Simulation summary

r²SCAN+rVV10 with HSE06 band edges run on Mg2HgZnSe4 (#121), Li at the Zn position, at the chemical potential limit most favorable to the defect (remark: further charges may be stable) finished: E_f(q = +1, EF = E_VBM) = 0.63 eV, E_f(q = -1, EF = E_VBM) = 1.46 eV
r²SCAN with HSE06 band edges run on ZnO (#186), H at an interstitial site, at the chemical potential limit most favorable to the defect finished: E_f(q = 0, EF = E_VBM) = 1.75 eV
r²SCAN with HSE06 band edges run on CaGe4O9 (C2), interstitial Ca, in the growth that favours it most (remark: further charges may be stable) finished: E_f(q = +2, EF = E_VBM) = -6.50 eV
r²SCAN+rVV10 with HSE06 band edges run on Cu2CdSnTe3S (#8), F at the S position, at the chemical potential limit most favorable to the defect finished: E_f(q = +1, EF = E_VBM) = 1.18 eV, E_f(q = 0, EF = E_VBM) = 1.82 eV, E_f(q = -1, EF = E_VBM) = 2.07 eV
r²SCAN with HSE06 band edges run on Ga7BN8 (#8), N-on-B antisite defect, at the chemical potential limit most favorable to the defect finished: E_f(q = +2, EF = E_VBM) = 4.35 eV, E_f(q = +1, EF = E_VBM) = 5.16 eV, E_f(q = 0, EF = E_VBM) = 6.21 eV, E_f(q = -1, EF = E_VBM) = 8.30 eV, E_f(q = -2, EF = E_VBM) = 11.36 eV
r²SCAN with HSE06 band edges run on La2Pd2O5 (#84), F at the O position, 2e position (0, 0, 0.25), grown under conditions most conducive to this defect (remark: further charges may be stable) finished: E_f(q = +1, EF = E_VBM) = -0.87 eV